DFT results

We ran DFT-r2SCAN on CrB-type niobium monoboride (+1.5% isotropic strain within the (010) plane) and found that its maximum distance from Nb to its first-shell neighbors is 2.568 Å and its lattice strain perpendicular to the (010) planes is -0.656 %.

We ran DFT-r2SCAN on BiZn2VO6 (P-1) (remark: without LO-TO splitting) and found that its ω_max(Γ) is 878 cm^-1.

We ran r²SCAN with HSE06 band edges on a Li dopant on a Sr site (Li_Sr) in SrCaZnP2 (#36) (in the growth limit that most favours this defect) and found that its formation energy (EF = Eg/2) is 0.99 eV.

When PbOsBr6 (#15) is calculated with r²SCAN+rVV10, the average net Bader charge per Pb atom is 1.23 e, the average net Bader charge per Os atom is 1.11 e and the average net Bader charge per Br atom is -0.39 e.

When C10H10O7 (#2) is calculated with r²SCAN+rVV10, the electron effective mass along a direction 6° from [100] is 2.9 m0, the electron mass 21° off the c-axis is 5.3 m0 and the conduction-band effective mass 6° off the ac-plane normal is 16 m0.

We ran DFT (LDA) on barium hydride iodide (#129) and found that its calculated Eg is 2.55 eV.

When the (001) surface plane of VSnS4 (#14) (12.4 Å thick) is calculated with DFT-PBEsol, the average DOS within approximately ±0.2 eV of the Fermi level is 0.364 states/eV per atom, the electron spin polarization in an energy window around EF is 22.52 % and the highest spin moment of any atom is 1.450 μB.

When C11H6F5NO2 (#2) is calculated with r²SCAN+rVV10 shifted to the HSE06 gap, the refractive index at 589 nm for light polarized at 18° to a is 1.47, the index of refraction at 589 nm for light polarized almost perpendicular to the ac-plane is 1.80 and the principal refractive index at 589 nm (axis inclined 18° to c) is 2.10.

When Hf2AlBi3 (#115) is calculated with DFT-r2SCAN, the Bader volume averaged over Hf sites is 16.9 Å³, the Bader volume averaged over Al sites is 16.9 Å³ and the Bader volume averaged over Bi sites is 31.3 Å³.

We ran DFT-r2SCAN on CaTi2S4 (#12) and found that its magnitude of the Ti quadrupole coupling constant is 19.9 MHz and its highest-frequency Ti NQR line is 4.26 MHz.

When Sc2FeAl4Si2 (#139) is calculated with DFT-r2SCAN, the ratio of the second-largest to the largest principal plasma energy is 0.97, the flat-surface solar absorptance is 48 %, the T_vis (daylight, 10 nm thick film) is 29 %, the −ε′/ε″ (633 nm) is 0.00, the R(633 nm) is 48 % and the 633 nm reflectivity contrast between light polarizations is 6 points.

We ran MACE-MPA-0 (machine-learned potential) on Sc2Nb2O7 (Fd-3m) and found that its ΔEf is -2.96 eV per atom.

When Pa-3 PtAs2(100) on P63/mmc InGaO3(11-20) is calculated with r²SCAN+rVV10 with HSE06 band edges, the CBO (PtAs2 − InGaO3) is 0.142 eV.

We ran r²SCAN with HSE06 band edges on crystalline IrW on an a-HfO2 substrate, with 7 interfacial O atoms per nm² (remark: a learned potential made the glass; doubtful) and found that its EF − Ev at the interface is 2.596 eV.

We ran DFT-r2SCAN on Zn2TiO4 (P4322) and found that its CBM effective mass is 1.72 m0.

We ran DFT-HSE06 on a Ti dopant on a Bi site (Ti_Bi) in eulytine (bismuth orthosilicate) (1 out of 8) and found that its ΔE_sub is -3.60 eV.

When diffusion of the O_S-V_S complex in bulk 2H-moly disulfide (#194) (q = 0) is calculated with DFT-r2SCAN (remark: At the highest saddle the closed shell isn't the lowest electronic state; If the spin changes on the way, to 2 unpaired electrons, the barrier in r2SCAN could be as low as 2.74 eV; If the spin changes on the way, to 2 unpaired electrons, the barrier in HSE06 could be as low as 2.54 eV), the Em in the (0 0 1) plane is 2.96 eV, the highest saddle-point energy for solute jumps is 2.96 eV and the upper bound on the 3D migration barrier is 5.79 eV.

We ran DFT-r2SCAN on YInAl2 (P4/mmm) and found that its ΔEf is -0.42 eV per atom.

We ran DFT-r2SCAN on LaCoIn (#62) and found that its dNN(Co–In) is 2.77 Å and its dNN(La–Co) is 3.05 Å.

We ran DFT-PBEsol on Ag3BiO4 (#39) and found that its average DOS within approximately ±0.4 eV of the Fermi level is 0.384 states/eV per atom and its ΔE relative to the I-42m configuration is -125.7 meV per atom.

When La3Pd2Ag9 (#71) is calculated with DFT-r2SCAN, the ħω_p is 3.40 eV, the root mean square (RMS) electron velocity on the Fermi surface is 4.82 ×10⁵ m/s, the ρλ is 22.0 ×10⁻¹⁶ Ω m², the minimum plasma frequency is 2.42 eV, the ħω_p (max) is 4.21 eV and the resistivity–mean free path product along the best axis is 15.0 ×10⁻¹⁶ Ω m².

We ran r²SCAN+rVV10 on Hg2Ge2As3P (C2) (at 600 K) and found that its 50% quantile of the κL-weighted phonon frequency distribution for a 100 nm grain size is 44 cm^-1 and its 90% quantile of the κL-weighted phonon frequency distribution for a 100 nm grain size is 119 cm^-1.

We ran DFT-r2SCAN on the (211) surface plane of Ni4Pt5 (#139) and found that its surface energy γ is 2.00 J m⁻².

We ran DFT-r2SCAN on Zr4CuAl2 (I4mm) and found that its dNN(Zr–Cu) is 2.83 Å and its dNN(Zr–Al) is 2.96 Å.